Simulation summary

When tetragonal Ge2Ru3Ta (P4/mmm, No. 123) is calculated with PET-OMAD-S (machine-learned potential), the unit cell volume is 84.39 Å³, the number of atoms in the cell is 6 and the volume per atom is 14.07 Å³.

We ran r2SCAN on BeZn3S4 (I-42m) and found that its unit cell volume (Z = 2) is 290.2 Å³.

When CaC2-type BaO2 is calculated with PBE, the unit cell volume (6 atoms) is 101.8 Å³ and the volume per atom is 16.97 Å³.

We ran PET-OMAD-S (machine-learned potential) on tetragonal LaPb2Sn (P4/mmm, No. 123) and found that its unit-cell volume is 114.2 Å³ and its number of formula units Z is 1.